With the study of adsorption in HSE06 (starting from r²SCAN's structures), we obtain for a (13-1)-oriented monoclinic HfNTi<sub>2</sub> surface (No. 12) a hybrid-DFT (HSE06) adsorption energy for *H of -1.56 eV, a hybrid-DFT (HSE06) adsorption energy for *N of -4.44 eV and a HSE06 adsorption energy of H relative to that of N of 2.879 eV. With the study of adsorption in HSE06 (starting from r²SCAN's structures), we obtain for a (001)-oriented monoclinic Pd<sub>3</sub>Sn<sub>4</sub> surface (No. 12) a hybrid-DFT (HSE06) adsorption energy for *H of 0.07 eV, an energy of adsorption of CO from the Heyd–Scuseria–Ernzerhof (HSE06) functional of -0.759 eV and an atomic hydrogen adsorption energy minus CO adsorption energy with the HSE06 hybrid functional of 0.83 eV. Calculations on a (20-1)-oriented monoclinic Ga<sub>3</sub>Hf<sub>2</sub>Ni surface (No. 8) with the study of adsorption in HSE06 (starting from r²SCAN's structures) (remark: on one of two sides that nearly tie) yield a hybrid-DFT (HSE06) adsorption energy for *H of -0.47 eV.